Computed values

| Crystal | Symmetry | Functional | Remark | Result |
|---|---|---|---|---|
| MgO6Sr2Ta | Fm-3m, no. 225 | r2SCAN | - | magnetic transition temperature from mean-field theory (MFT) 189 K; TCW 189 K; energy span of the magnon dispersion 957 meV |
| Rh9Ta2V | P4/mmm, no. 123 | r2SCAN | - | intensity reflection coefficient at 450 nm 65 %; intensity reflection coefficient at 550 nm 66 %; intensity reflection coefficient at 633 nm 65 %; intensity reflection coefficient at 650 nm 65 % |
| Al3Ba2InSe4Te4 | Pm, no. 6 | PBEsol+D3 | doubtful: it includes the strain energy of another functional's geometry | E_f -1.0 eV atom⁻¹ |
| Fm-3m NaBr(100)/R-3m KHoS2(10-14) | - | r2SCAN+rVV10 with HSE06 band edges | 4f levels left out | VBM of NaBr relative to KHoS2 -1.52 eV; CBM of NaBr relative to KHoS2 0.633 eV |